Calculated properties

r²SCAN+U+rVV10 predicts that MoTlCsBr₆ [P-31c] has an electron effective mass m* of 9.50 mₑ.

HSE06 + spin-orbit coupling predicts that Cd0.0625Zn0.9375O/Mg0.1875Zn0.8125O on GaN(0001) has a ΔEc (second layer relative to the first layer) of 0.427 eV, a computed energy gap of the first layer of 2.264 eV and a computed energy gap of the second layer of 2.844 eV.

r²SCAN, against HSE06's band edges predicts that a Cu interstitial in FeGeSi₃₀ [P1] has a donor depth below Ec of 0.39 eV and a depth of the deepest CTL from the closest band edge of 0.39 eV.

the Boltzmann equation for a metal (on r²SCAN's electron-phonon coupling, with PBEsol's spin-orbit correction) gives Hf3NbC4 [R-3m] an electron MFP at 300 K (r²SCAN, incl. SOC correction if any) of 5.2 nm, a r2SCAN electron-phonon resistivity at 300 K, SOC-corrected where applicable of 33.95 μΩ-cm, a line resistivity at 8 nm linewidth and 300 K (square cross-section, r2SCAN with any spin-orbit coupling correction) of 54.9 μΩ-cm, an electron momentum relaxation time at 300 K (Drude model) of 7.81 fs, a resistivity anisotropy ρ_max/ρ_min (r2SCAN, with any spin-orbit correction) of 1.06 and a phonon-limited resistivity at 300 K along the most conductive direction (r2SCAN, with any spin-orbit correction) of 33.28 μΩ-cm.

DFT (r2SCAN) gives Ti₄GeSbN₂ [P-6m2] an enthalpy of formation of -1.19 eV per atom.

DFT (r2SCAN) gives Mn2ZnGa2 [C2/m] an absolute value of eQV_zz/h at the zinc nucleus of 24.1 MHz, a highest Zn NQR frequency of 7.14 MHz, an electric field gradient Vzz at Ga of -6.25 ×10²¹ V/m², a ηQ(Ga) of 0.17, an absolute value of eQV_zz/h at the gallium nucleus of 25.8 MHz and a highest Ga NQR frequency of 13.0 MHz.

r²SCAN+rVV10 shifted to the HSE06 gap predicts that Ba2CuCl6 [P21/c] has a direct absorption onset at α = 1 μm⁻¹ of 3.03 eV, a computed absorption onset relative to the band gap of 0.15 eV, a direct absorption onset at α = 10 μm⁻¹ of 3.09 eV, an α at 589 nm (direct transitions only) of 0.00 per μm and an ideal solar conversion efficiency of a 0.5 micron thick PV cell without phonon-assisted absorption of 2.1 %.

hybrid DFT (HSE06) gives Sr₂FeB₂O₆ [C2/m] a computed E_gap of 3.69 eV.

DFT (r2SCAN) predicts that a (110) slab of mayenite electride (Al₇Ca₆O₁₆) (terminated by half a plane of O over O) has an electron work function of 3.63 eV. As measured, Al7Ca6O16 (I-43d) has a work function of 2.4 eV (electride C12A7:e-).

DFT (r2SCAN) gives SrNiIn6 [P4/mmm] an ε1 at 633 nm of -5.1 and an imaginary part of the dielectric function at 633 nm of 30.

SCAN+rVV10 predicts that Pt₅FeCr₆ [Immm] (remark: doubtful: it includes the strain energy of another functional's geometry) has an enthalpy of formation of -0.33 eV per atom.

r²SCAN+rVV10 with HSE06 band edges predicts that the Si₃Ge(210) [P-4m2] [diamond structure (310)]/MgB₄(001) [Pnma] interface has a ΔEv (film relative to the substrate) of -0.888 eV and a ΔEc (film relative to the substrate) of -0.737 eV.